First-principles data

r2SCAN meta-GGA gives La5Co2Zn2 [Cmce] a Vzz(Co) of -8.53 ×10²¹ V/m², a Co-site field-gradient asymmetry parameter of 0.56, a magnitude of the Co quadrupole coupling constant of 86.7 MHz, a highest Co NQR frequency of 18.0 MHz, a Vzz(Zn) of 3.40 ×10²¹ V/m² and a Zn-site field-gradient asymmetry parameter of 0.20.